CoFeF₄ (space group #14) was studied in HSE06 hybrid DFT, where its electronic contribution to the dielectric constant equals 2.40, its refractive index (RI) equals 1.55, its birefringence δ equals 0.016, its sub-bandgap reflectance equals 0.047 and its electronic contribution to the polarizability equals 5.45 Å³ per formula unit.

strontium azide (Sr(N₃)₂) (space group #70) was studied in HSE06 hybrid DFT, where its electronic contribution to the dielectric constant equals 2.80, its refractive index (RI) equals 1.67, its birefringence δ equals 0.361, its sub-bandgap reflectance equals 0.064 and its electronic contribution to the polarizability equals 9.35 Å³ per formula unit.

C₁₆H₂₀CuN₄O₆ (space group #2) was studied in HSE06 hybrid DFT, where its electronic contribution to the dielectric constant equals 2.77, its refractive index (RI) equals 1.66, its birefringence δ equals 0.314, its sub-bandgap reflectance equals 0.062 and its electronic contribution to the polarizability equals 37.0 Å³ per formula unit.

Within HSE06 hybrid DFT, CaTi5O11 (space group Pnma) is found to have an electronic contribution to the dielectric constant of 4.76, a refractive index (RI) of 2.18, a birefringence δ of 0.035, a sub-bandgap reflectance of 0.138 and an electronic contribution to the polarizability of 26.8 Å³ per formula unit.